optPBE-vdW predicts that orthorhombic CrTe2 (space group Cmcm) has a unit cell volume of 315.1 Å³, a number of formula units Z of 4 and a volume per atom of 26.26 Å³.